{"formula": "PtPb", "sg": "P6₃/mmc, #194", "xc": "PBE+D3", "volume of the conventional unit cell [Å³]": 88.72, "number of formula units Z": 2}
{"formula": "ZrAu₃Zn", "sg": "C2/m, #12", "xc": "r2SCAN", "volume of the conventional unit cell (20 atoms) [Å³]": 353.8}
{"formula": "CaBiAsO₆", "sg": "P312, #149", "xc": "r2SCAN", "volume of the conventional unit cell (9 atoms) [Å³]": 117.9}
{"formula": "BaLaBi₂Se₆", "sg": "P2₁/c, #14", "xc": "r2SCAN+rVV10", "volume of the conventional unit cell [Å³]": 1145, "number of atoms in the cell": 40}
{"formula": "PtPd4Bi", "sg": "C2/m", "xc": "r2SCAN", "volume of the conventional unit cell (12 atoms) [Å³]": 197.4}
{"formula": "ZrSiO₄", "sg": "I4₁/amd, #141", "xc": "PBEsol", "volume of the conventional unit cell [Å³]": 262.2, "number of atoms in the cell": 24}
{"formula": "Y₂AuO₂", "sg": "I4/mmm, #139", "xc": "MACE-MPA-0 (machine-learned potential)", "volume of the conventional unit cell (10 atoms) [Å³]": 185.7}
{"formula": "Gd₅In₃", "sg": "I4/mcm, #140", "xc": "r2SCAN", "volume of the conventional unit cell (Z = 4) [Å³]": 934.1}
{"formula": "TaNbCu₂Al₂", "sg": "Amm2, #38", "xc": "r2SCAN", "volume of the conventional unit cell [Å³]": 346.6, "number of formula units Z": 4, "volume per atom [Å³]": 14.44}
{"formula": "B3 BeTe", "xc": "PET-OMAD-S+D3(BJ) (machine-learned potential)", "volume of the conventional unit cell (Z = 4) [Å³]": 170.5}
{"formula": "KTiTaO₅", "sg": "C2/m, #12", "xc": "r2SCAN", "volume of the conventional unit cell (32 atoms) [Å³]": 456.6}
{"formula": "ZnSnN₂", "sg": "P-6m2, #187", "xc": "MACE-MPA-0 (machine-learned potential)", "volume of the conventional unit cell [Å³]": 52.50, "number of atoms in the cell": 4}
{"formula": "VReIr₆", "sg": "P-6m2, #187", "xc": "PET-OMat-S (machine-learned potential)", "volume of the conventional unit cell (8 atoms) [Å³]": 114.3}
{"formula": "In₃AsSe₃", "sg": "R3m, #160", "xc": "r2SCAN+rVV10", "volume of the conventional unit cell (hexagonal axes, Z = 3) [Å³]": 598.5}
{"formula": "ZrSiC₂", "sg": "Cm, #8", "xc": "PBEsol", "volume of the conventional unit cell [Å³]": 314.5, "number of formula units Z": 6, "volume per atom [Å³]": 13.10}
{"formula": "Ca₂Ta₂O₇", "sg": "P-1, #2", "xc": "r2SCAN+rVV10", "volume of the conventional unit cell [Å³]": 321.9, "number of atoms in the cell": 22}